BaNd2NiO5 (Immm); r2SCAN+U; nearest-neighbour bond length d(Ni–O) 1.92 Å; nearest-neighbour bond length d(Nd–O) 2.37 Å; nearest-neighbour bond length d(Ba–O) 2.97 Å